{"formula": "CrB-type YSi", "sg": "Cmcm", "xc": "DFT (PBEsol)", "volume of the conventional unit cell (8 atoms) [Å³]": 168.5}
{"formula": "monoclinic GeSSe", "sg": "P21/c", "xc": "HSE06+D3(BJ)", "volume of the conventional unit cell [Å³]": 297.1, "number of atoms in the cell": 12}
{"formula": "cubic BAs", "sg": "F-43m", "xc": "SevenNet-l3i5 (machine-learned potential)", "volume of the conventional unit cell (Z = 4) [Å³]": 112.0, "volume per atom [Å³]": 14.00}
{"formula": "trigonal Ir3Pt2Rh", "sg": "P3m1", "xc": "HSE06 hybrid DFT", "volume of the conventional unit cell [Å³]": 86.29, "number of atoms in the cell": 6, "volume per atom [Å³]": 14.38}
{"formula": "Y2PtAuAl4", "sg": "Amm2", "xc": "r2SCAN meta-GGA", "volume of the conventional unit cell [Å³]": 305.4, "number of formula units Z": 2, "volume per atom [Å³]": 19.09}
{"formula": "trigonal GaN2Y", "sg": "P3m1", "xc": "TM", "volume of the conventional unit cell [Å³]": 59.15, "number of formula units Z": 1}
{"formula": "LiH2N", "sg": "P42/ncm", "xc": "vdW-DF-C09", "volume of the conventional unit cell (Z = 4) [Å³]": 112.9}
{"formula": "monoclinic HfO8Ti2Zr", "sg": "Pm", "xc": "DFT (PBEsol)", "volume of the conventional unit cell [Å³]": 220.4, "number of formula units Z": 1, "volume per atom [Å³]": 18.37}
{"formula": "Mg2RuAl", "sg": "Cmcm", "xc": "PET-OMat-S (machine-learned potential)", "volume of the conventional unit cell [Å³]": 285.4, "number of atoms in the cell": 16}
{"formula": "KTlMnSnI6", "sg": "R3", "xc": "r2SCAN meta-GGA", "volume of the conventional unit cell (hexagonal axes) [Å³]": 1235, "number of atoms in the cell": 30, "volume per atom [Å³]": 41.17}
{"formula": "triclinic K2LiO24Si8Ti4", "sg": "P-1", "xc": "r2SCAN meta-GGA", "volume of the conventional unit cell (39 atoms) [Å³]": 468.8}
{"formula": "FeNi2Pd3", "sg": "Cmmm", "xc": "r2SCAN meta-GGA", "volume of the conventional unit cell (Z = 2) [Å³]": 157.7}